First-principles data

Zn2Ag2F7 in P-1, No. 2 / r2SCAN shifted to the HSE06 gap / calculated absorption onset relative to the band gap 0.07 eV / direct-transition absorption onset at α = 10 × 10⁴ cm⁻¹ 0.94 eV / linear absorption coefficient (direct transitions, 589 nm) 2.7 per μm / ideal solar cell efficiency for a 0.5 μm thick absorber with direct absorption only 22.5 %
Bi2HgK2Cs2 in R-3m, No. 166 / r2SCAN+rVV10 shifted to the HSE06 gap / calculated absorption onset relative to the band gap 0.61 eV / direct-transition absorption onset at α = 10 × 10⁴ cm⁻¹ 2.01 eV / linear absorption coefficient (direct transitions, 589 nm) 14 per μm / ideal solar cell efficiency for a 0.5 μm thick absorber with direct absorption only 18.2 %
Rb2KTiCl6 in Immm / r2SCAN+U+rVV10 shifted to the HSE06 gap / calculated absorption onset relative to the band gap 0.28 eV / direct-transition absorption onset at α = 10 × 10⁴ cm⁻¹ 5.02 eV / linear absorption coefficient (direct transitions, 589 nm) 0.00 per μm / ideal solar cell efficiency for a 0.5 μm thick absorber with direct absorption only 1.2 %